Simulation summary

Formula; Symmetry; Functional; Result
CaMg2Hf9C3; P-3m1; MACE-MPA-0 (machine-learned potential); "unit-cell volume 284.7 Å³; number of formula units Z 1"
GdCuO2; R-3m; r²SCAN+U; cell volume V (hexagonal axes, 12 atoms) 192.6 Å³
tetragonal La4AlIn3O4 (lanthanum aluminum indium oxide); I4mm; MACE-MPA-0 (machine-learned potential); "volume of the unit cell 561.6 Å³; number of formula units Z 2"
CsSc4Ir12Be2Ge2; I4/mmm; r²SCAN; unit-cell volume (42 atoms) 711.1 Å³
rhombohedral ordered Si0.5Ge0.5; R-3m; GFN1-xTB (tight binding); volume of the conventional unit cell (hexagonal axes, 12 atoms) 278.0 Å³
trigonal Zn2Hg2SeSTe2; P3m1; GGA-PBE; "cell volume 235.6 Å³; number of formula units Z 1; volume per atom 29.45 Å³"
rhombohedral ordered LiTa0.5Nb0.5O3; R3; GGA-PBEsol; unit-cell volume (hexagonal axes, 30 atoms) 315.3 Å³
monoclinic NbTa2W5 intermetallic; Pm; MACE-MPA-0 (machine-learned potential); "unit-cell volume (Z = 1) 134.3 Å³; volume per atom 16.79 Å³"
Co2RhNi2Al5; Amm2; r²SCAN; unit cell volume (Z = 2) 237.8 Å³
orthorhombic NbRu2Zn intermetallic; Immm; HSE; "volume of the unit cell 115.1 Å³; number of formula units Z 2"
monoclinic ZrZn2GeN4; Cc; r²SCAN; unit cell volume (64 atoms) 758.4 Å³
NaCl-type CdTe; -; PET-OMat-S (machine-learned potential); "cell volume V (8 atoms) 230.9 Å³; volume per atom 28.87 Å³"